Simulation summary

According to r²SCAN+rVV10, a-Ge30S40Se30 (remark: a learned potential made the glass) has a vibrational entropy S_vib at 300 K of 4.13 k_B per atom and a zero-point energy of 37.2 meV atom⁻¹.
According to r²SCAN+rVV10, amorphous Al80Sc12La8 oxide (remark: a learned potential made the glass) has a vibrational entropy S_vib at 300 K of 1.78 k_B per atom and a zero-point energy of 85.5 meV atom⁻¹.
According to r²SCAN, Co67B16Si12Fe5 amorphous alloy (remark: a learned potential made the glass) has a vibrational entropy S_vib at 300 K of 2.98 k_B per atom and a zero-point energy of 49.1 meV atom⁻¹.
According to r²SCAN, Ta77Si23 amorphous alloy (remark: a learned potential made the glass) has a vibrational entropy S_vib at 300 K of 4.22 k_B per atom and a zero-point energy of 32.5 meV atom⁻¹.
According to r²SCAN+rVV10, a-B2O3-Y2O3-P2O5 (molar ratio 68:17:15) (remark: a learned potential made the glass) has a vibrational entropy S_vib at 300 K of 1.72 k_B per atom and a zero-point energy of 115 meV atom⁻¹.
At the r²SCAN+rVV10 level, a-Se44Ge35Sb21 (remark: a learned potential made the glass) shows a vibrational entropy S_vib at 300 K of 5.00 k_B per atom and a zero-point energy of 25.0 meV atom⁻¹.
According to r²SCAN+rVV10, a-Se68As25Sn7 (remark: a learned potential made the glass) has a vibrational entropy S_vib at 300 K of 5.15 k_B per atom and a zero-point energy of 25.4 meV atom⁻¹.
At the r²SCAN+rVV10 level, a-Te60Ge25As15 (remark: a learned potential made the glass) shows a vibrational entropy S_vib at 300 K of 5.56 k_B per atom and a zero-point energy of 21.2 meV atom⁻¹.
According to r²SCAN+rVV10, a-O66.67Ti33.33 (remark: a learned potential made the glass) has a vibrational entropy S_vib at 300 K of 2.02 k_B per atom and a zero-point energy of 74.8 meV atom⁻¹.
At the r²SCAN level, amorphous Fe64B27Hf9 (remark: a learned potential made the glass) shows a vibrational entropy S_vib at 300 K of 2.96 k_B per atom and a zero-point energy of 52.2 meV atom⁻¹.
At the r²SCAN+rVV10 level, a-B0.5Si0.5O1.62N0.09 (remark: a learned potential made the glass) shows a vibrational entropy S_vib at 300 K of 1.66 k_B per atom and a zero-point energy of 117 meV atom⁻¹.
At the r²SCAN+rVV10 level, amorphous Sb27Se38Te35 (remark: a learned potential made the glass) shows a vibrational entropy S_vib at 300 K of 5.77 k_B per atom and a zero-point energy of 19.2 meV atom⁻¹.
At the r²SCAN+rVV10 level, a-B37H25Si38 (density 2.259 g/cm³) (remark: a learned potential made the glass) shows a vibrational entropy S_vib at 300 K of 1.37 k_B per atom and a zero-point energy of 133 meV atom⁻¹.
At the r²SCAN+rVV10 level, a-Nb2O5-TiO2-Ta2O5 (molar ratio 54.5:34.7:10.7) (remark: a learned potential made the glass) shows a vibrational entropy S_vib at 300 K of 2.32 k_B per atom and a zero-point energy of 72.0 meV atom⁻¹.
According to r²SCAN+rVV10, a-C40H29Si31 (density 1.736 g/cm³) (remark: a learned potential made the glass) has a vibrational entropy S_vib at 300 K of 1.068 k_B per atom and a zero-point energy of 155 meV atom⁻¹.
At the r²SCAN level, Ni61Al25Nb9Ta5 amorphous alloy (remark: a learned potential made the glass; some cells are partly ordered) shows a vibrational entropy S_vib at 300 K of 3.49 k_B per atom and a zero-point energy of 38.9 meV atom⁻¹.
At the r²SCAN level, W78Ti22 amorphous alloy (remark: a learned potential made the glass; some cells are partly ordered) shows a vibrational entropy S_vib at 300 K of 4.32 k_B per atom and a zero-point energy of 28.7 meV atom⁻¹.
According to r²SCAN+rVV10, amorphous Si59Sr24La17 oxynitride with 34% N (remark: a learned potential made the glass) has a vibrational entropy S_vib at 300 K of 2.14 k_B per atom and a zero-point energy of 86.1 meV atom⁻¹.
According to r²SCAN+rVV10, a-Si25Te75 (remark: a learned potential made the glass) has a vibrational entropy S_vib at 300 K of 5.29 k_B per atom and a zero-point energy of 27.2 meV atom⁻¹.
According to r²SCAN, Fe83B10Ni7 amorphous alloy (remark: a learned potential made the glass) has a vibrational entropy S_vib at 300 K of 3.31 k_B per atom and a zero-point energy of 42.4 meV atom⁻¹.
At the r²SCAN+rVV10 level, a-ZnO-SnO2-HfO2 (molar ratio 43:40:17) (remark: a learned potential made the glass) shows a vibrational entropy S_vib at 300 K of 2.57 k_B per atom and a zero-point energy of 64.2 meV atom⁻¹.
At the r²SCAN+rVV10 level, amorphous Ge25Ga22Te53 (remark: a learned potential made the glass) shows a vibrational entropy S_vib at 300 K of 5.27 k_B per atom and a zero-point energy of 22.5 meV atom⁻¹.
At the r²SCAN+rVV10 level, amorphous Ti71Ta16Zr13 oxide (remark: a learned potential made the glass) shows a vibrational entropy S_vib at 300 K of 2.14 k_B per atom and a zero-point energy of 73.7 meV atom⁻¹.
According to r²SCAN+rVV10, amorphous Al65Si35 oxynitride with 50% N (remark: a learned potential made the glass) has a vibrational entropy S_vib at 300 K of 1.43 k_B per atom and a zero-point energy of 99.2 meV atom⁻¹.
According to r²SCAN+rVV10, a-TiO2-HfO2-Al2O3 (molar ratio 43.8:37.9:18.3) (remark: a learned potential made the glass) has a vibrational entropy S_vib at 300 K of 2.03 k_B per atom and a zero-point energy of 77.2 meV atom⁻¹.
According to r²SCAN, Co78Ta11C6Mo5 amorphous alloy (remark: a learned potential made the glass) has a vibrational entropy S_vib at 300 K of 3.66 k_B per atom and a zero-point energy of 37.4 meV atom⁻¹.
At the r²SCAN+rVV10 level, a-B2O3-MgO-SiO2 (molar ratio 52.7:32.1:15.3) (remark: a learned potential made the glass) shows a vibrational entropy S_vib at 300 K of 1.59 k_B per atom and a zero-point energy of 118 meV atom⁻¹.
At the r²SCAN+rVV10 level, amorphous H35Si30N25O10 at 2.206 g/cm³ (remark: a learned potential made the glass) shows a vibrational entropy S_vib at 300 K of 1.20 k_B per atom and a zero-point energy of 155 meV atom⁻¹.
According to r²SCAN+rVV10, a-SiO2-BaO-GeO2 (molar ratio 73:17:10) (remark: a learned potential made the glass) has a vibrational entropy S_vib at 300 K of 2.06 k_B per atom and a zero-point energy of 94.1 meV atom⁻¹.
At the r²SCAN+rVV10 level, amorphous Sb30Se41S29 (remark: a learned potential made the glass) shows a vibrational entropy S_vib at 300 K of 4.93 k_B per atom and a zero-point energy of 27.3 meV atom⁻¹.
According to r²SCAN+rVV10, a-Si0.55Y0.36Ca0.09O0.64N0.72 (remark: a learned potential made the glass) has a vibrational entropy S_vib at 300 K of 1.90 k_B per atom and a zero-point energy of 88.0 meV atom⁻¹.
At the r²SCAN+rVV10 level, amorphous Si70N19H11 at 2.304 g/cm³ (remark: a learned potential made the glass) shows a vibrational entropy S_vib at 300 K of 1.91 k_B per atom and a zero-point energy of 91.3 meV atom⁻¹.